DFT (r2SCAN) predicts that L11 PtCu (R-3m) has a magnetic moment per formula unit of 0.00 μB.

DFT (r2SCAN) gives ZnZrN2 (I41/amd) a magnetic moment per formula unit of 0.00 μB.

DFT (r2SCAN) predicts that Cu₄Au₅ (I4/mmm) has a magnetic moment per formula unit of 0.00 μB.

DFT (r2SCAN) predicts that Heusler Co₂MnGa (Fm3̄m) has a magnetic moment per formula unit of 4.4 μB.

DFT (r2SCAN) gives β-Ga2O3 (C2/m) a magnetic moment per formula unit of 0.00 μB.

DFT (r2SCAN) gives Cs₃SbS₃ (R3c) a magnetic moment per formula unit of 0.00 μB.

DFT-PBEsol predicts that Zr2Ag (I4/mmm) has a magnetic moment per formula unit of 0.00 μB.

WC gives NpSe2 (P4/nmm) (remark: another spin order may be lower) a magnetic moment per formula unit of 3.81 μB.

hybrid DFT (HSE06) gives Ca₂ScSbO₆ (R3) a magnetic moment per formula unit of 0.00 μB.

DFT (r2SCAN) predicts that Cs₂CoH₅ (Fmm2) has a magnetic moment per formula unit of 0.00 μB.

DFT (r2SCAN) gives Ca3MnC4 (C2/m) (remark: another spin order may be lower) a magnetic moment per formula unit of 2.43 μB.

DFT-PBE predicts that K2BaSn4 (I41md) has a magnetic moment per formula unit of 0.00 μB.